- Ca3Fe4V6O24 in P-1: r2SCAN+U effective electron mass at 4° to the [111] direction 9.9 m0, electron effective mass in a direction tilted 13 degrees from the a axis 20 m0
- PrOBr in P4/nmm, at 600 K: r2SCAN+rVV10 median group velocity v_g of the heat carriers in the most thermally resistive direction 1.2 km s⁻¹, median τ of heat-carrying phonons along the direction of lowest κ 3.6 ps
- MgAu(SeO3)2 in C2/m: HSE06 calculated bandgap energy 2.27 eV
- BiRuO5 in P1, (001)-oriented surface, terminated by O over O and O, from the bulk band edges: HSE06 E_vac − E_CBM 6.73 eV